formula, symmetry, functional, unit cell volume (24 atoms) [Å³]
Ta4ZrNbC2N4, Cm, MACE-MPA-0 (machine-learned potential), 287.6